Calculated properties

zircon-type ScVO4 (space group I41/amd), neutral O vacancy by r2SCAN with the RPA's correction -> O vacancy formation energy with RPA correction 5.18 eV